{"compound": "Cs2CoNiCl6", "space_group": "P-3m1", "method": "optB88-vdW", "remark": "another spin order may be lower", "net magnetic moment [μB/formula unit]": 5.01}
{"compound": "NaAu4Ga2", "space_group": "P21/c", "method": "DFT (r2SCAN)", "total magnetic moment [μB per formula unit]": 0.00}
{"compound": "LiBa2NpO6", "space_group": "Fm-3m, no. 225", "method": "r2SCAN+rVV10", "total spin moment per formula unit [μB]": 0.00}
{"compound": "TiNiCu2", "space_group": "Pmmn, no. 59", "method": "DFT (r2SCAN)", "net magnetic moment per formula unit [μB]": 0.00}
{"compound": "AgMg2Nb2O8", "space_group": "P-1", "method": "DFT (r2SCAN)", "total magnetic moment [μB per formula unit]": 0.00}
{"compound": "Co8Cu", "space_group": "I4/mmm, no. 139", "method": "hybrid DFT (HSE06)", "magnetic moment [μB/formula unit]": 15.14}
{"compound": "Ba2CrNbO6", "space_group": "P63/mmc", "method": "r2SCAN+U", "magnetic moment [μB per formula unit]": 0.00}
{"compound": "LaCo2AlO5", "space_group": "Cmcm, no. 63", "method": "r2SCAN+U", "total spin moment per formula unit [μB]": 0.00}
{"compound": "CeBrCl2", "space_group": "P21/m, no. 11", "method": "r2SCAN+U", "net magnetic moment [μB/formula unit]": 1.0}
{"compound": "Zr2HCl4", "space_group": "Pm", "method": "optB86b-vdW", "total spin moment per formula unit [μB]": 0.00}
{"compound": "BaSrLa2Co4O10", "space_group": "I4/mmm, no. 139", "method": "HSE03", "remark": "doubtful: the run may have ended in a false, metastable or unconverged electronic or spin state; another spin order may be lower", "net moment [μB/formula unit]": 10.00}
{"compound": "CrNiB2", "space_group": "Amm2", "method": "DFT (r2SCAN)", "magnetic moment [μB/formula unit]": 0.63}